MnRhGeO<sub>6</sub> [P4<sub>2</sub>nm, No. 102] by r2SCAN with spin–orbit coupling => magnetic anisotropy constant K -0.25 MJ/m³, MCA energy -0.14 meV per magnetic atom, spin magnetization 0.27 T
NiPtZn [Cm, No. 8] by r2SCAN with spin–orbit coupling => magnetic anisotropy constant K 0.66 MJ/m³, MCA energy 0.16 meV per magnetic atom, spin magnetization 0.20 T
Mn3Si2Te6 [P-31c] by r2SCAN with spin–orbit coupling => magnetic anisotropy constant K -0.86 MJ/m³, MCA energy -0.54 meV per magnetic atom, spin magnetization 0.19 T
LaVSn<sub>3</sub> [P6<sub>3</sub>/mmc, No. 194] by r2SCAN with spin–orbit coupling => magnetic anisotropy constant K 0.46 MJ/m³, MCA energy 0.36 meV per magnetic atom
Sc2CrGa3 [P63/mmc] by r2SCAN with spin–orbit coupling => magnetic anisotropy constant K 0.16 MJ/m³, MCA energy 0.11 meV per magnetic atom, anisotropy field 1.2 T, magnetic hardness parameter κ 1.28, theoretical limit of the magnetic energy product (BH)_max 25 kJ/m³, spin magnetization 0.35 T
HfMn2B2 [I4/mmm] by r2SCAN with spin–orbit coupling => magnetic anisotropy constant K 1.40 MJ/m³, MCA energy 0.24 meV per magnetic atom
Ga<sub>2</sub>CrTe<sub>4</sub> [P-3m1, No. 164] by r2SCAN with spin–orbit coupling => magnetic anisotropy constant K 0.78 MJ/m³, MCA energy 1.0 meV per magnetic atom, anisotropy field 9.3 T, magnetic hardness parameter κ 4.70, theoretical limit of the magnetic energy product (BH)_max 9 kJ/m³, spin magnetization 0.21 T
CoNi [P-6m2] by r2SCAN with spin–orbit coupling => magnetic anisotropy constant K 1.74 MJ/m³, MCA energy 0.12 meV per magnetic atom, anisotropy field 3.1 T, magnetic hardness parameter κ 1.04, theoretical limit of the magnetic energy product (BH)_max 406 kJ/m³, spin magnetization 1.43 T [experiment: Co0.5Ni0.5 (alloy, Fm-3m): magnetic anisotropy constant -0.0108 MJ/m³ (293 K, K1; composition in %); Co0.5Ni0.5 (alloy, fcc, Fm-3m): saturation moment per atom 1.173 μB (298 K)]
BaMnBr<sub>4</sub> [I4<sub>1</sub>/amd, No. 141] by r2SCAN with spin–orbit coupling => magnetic anisotropy constant K -0.091 MJ/m³, MCA energy -0.13 meV per magnetic atom
K<sub>3</sub>Fe<sub>2</sub>Cl<sub>9</sub> [P-3m1, No. 164] by r2SCAN with spin–orbit coupling => magnetic anisotropy constant K 0.041 MJ/m³
VCoRu<sub>2</sub> [P4/mmm, No. 123] by r2SCAN with spin–orbit coupling => magnetic anisotropy constant K 0.70 MJ/m³, MCA energy 0.22 meV per magnetic atom
ordered CoSb<sub>0.25</sub>As<sub>0.75</sub> [Pm, No. 6] by r2SCAN with spin–orbit coupling => magnetic anisotropy constant K 0.067 MJ/m³, MCA energy 0.012 meV per magnetic atom
V2Fe3Pt4 [C2/m] by r2SCAN with spin–orbit coupling => magnetic anisotropy constant K 0.74 MJ/m³, MCA energy 0.12 meV per magnetic atom, anisotropy field 3.3 T, magnetic hardness parameter κ 1.73, theoretical limit of the magnetic energy product (BH)_max 62 kJ/m³, spin magnetization 0.56 T
MnFe<sub>2</sub>Ir [I4/mmm, No. 139] by r2SCAN with spin–orbit coupling => magnetic anisotropy constant K 14.1 MJ/m³, MCA energy 1.5 meV per magnetic atom, anisotropy field 65 T, magnetic hardness parameter κ 7.74, theoretical limit of the magnetic energy product (BH)_max 59 kJ/m³, spin magnetization 0.54 T
SrMnGaP [P4/nmm] by r2SCAN with spin–orbit coupling => magnetic anisotropy constant K 0.22 MJ/m³, MCA energy 0.12 meV per magnetic atom
Fe2Al [Pnma] by r2SCAN with spin–orbit coupling => magnetic anisotropy constant K 0.55 MJ/m³, MCA energy 0.064 meV per magnetic atom, anisotropy field 0.90 T, magnetic hardness parameter κ 0.54, theoretical limit of the magnetic energy product (BH)_max 462 kJ/m³, spin magnetization 1.52 T